With r2SCAN, we obtain for CrFeP (space group Pnma) an energy separation to the next valence band of the same spin of 0.05 eV.

Calculations on SrLa2Cu2O6 (space group I4/mmm) with r2SCAN yield an energy separation to the next valence band of the same spin of 0.00 eV.

Calculations on Cs2PbFeBr6 (space group No. 71) with r2SCAN+U+rVV10 yield an energy separation to the next valence band of the same spin of 0.10 eV.

With r2SCAN+U, we obtain for Na3TiP3O9N (space group P1) an energy separation to the next valence band of the same spin of 0.00 eV and an energy separation between the spin-up and spin-down valence-band maxima of 2.47 eV.

With r2SCAN, we obtain for Tm2NpN4 (space group No. 55) an energy separation to the next valence band of the same spin of 0.00 eV.

Calculations on SrCo(AsO4)(OH) (space group No. 19) with r2SCAN+U yield an energy separation to the next valence band of the same spin of 0.00 eV.

Calculations on C4H8Cl2CuN2O4 (space group No. 15) with r2SCAN+rVV10 yield an energy separation to the next valence band of the same spin of 0.00 eV.

Calculations on Cs3Pu2Cl8 (space group No. 2) with r2SCAN+rVV10 yield an energy separation to the next valence band of the same spin of 0.40 eV.

Calculations on CdMn2SnCl8 (space group P2/m) with r2SCAN+U+rVV10 yield an energy separation to the next valence band of the same spin of 0.14 eV.

With r2SCAN, we obtain for Ba2Ru3O8 (space group No. 12) an energy separation to the next valence band of the same spin of 0.00 eV.

Calculations on CoSO4 (space group No. 82) with r2SCAN+U yield an energy separation to the next valence band of the same spin of 0.20 eV.

With r2SCAN+rVV10, we obtain for CaNpCl6 (space group C2/m) an energy separation to the next valence band of the same spin of 0.00 eV.

With r2SCAN+rVV10, we obtain for NiPS4 (space group No. 2) an energy separation to the next valence band of the same spin of 0.05 eV.

With r2SCAN+rVV10, we obtain for Tl2CeAcS4 (space group No. 10) an energy separation to the next valence band of the same spin of 0.99 eV and an energy separation between the spin-up and spin-down valence-band maxima of 1.01 eV.

With r2SCAN+rVV10, we obtain for Rb2LiUSe4 (space group No. 10) an energy separation to the next valence band of the same spin of 0.00 eV.

With r2SCAN, we obtain for La8Cu7O19 (space group C2/c) an energy separation to the next valence band of the same spin of 0.00 eV.

Calculations on MnSc3O7 (space group P21) with r2SCAN+U yield an energy separation to the next valence band of the same spin of 0.00 eV.

Calculations on NaLi2CoF6 (space group No. 1) with r2SCAN+U yield an energy separation to the next valence band of the same spin of 0.03 eV.

With r2SCAN+U+rVV10, we obtain for Rb3Mn2Br4Cl3 (space group No. 71) an energy separation to the next valence band of the same spin of 0.00 eV.

With r2SCAN+U, we obtain for CH3CeO7S (space group No. 76) an energy separation to the next valence band of the same spin of 0.00 eV and an energy separation between the spin-up and spin-down valence-band maxima of 2.12 eV.

With r2SCAN, we obtain for Sr2AlOsO6 (space group No. 225) an energy separation to the next valence band of the same spin of 0.48 eV.

With r2SCAN+U, we obtain for Pb2Mo(PO4)(P2O7) (space group No. 14) an energy separation to the next valence band of the same spin of 0.00 eV.

Calculations on Tl4Ni7(PO4)6 (space group No. 8) with r2SCAN+U yield an energy separation to the next valence band of the same spin of 0.01 eV.

With r2SCAN, we obtain for Ca2FeN2 (space group No. 12) an energy separation to the next valence band of the same spin of 0.29 eV.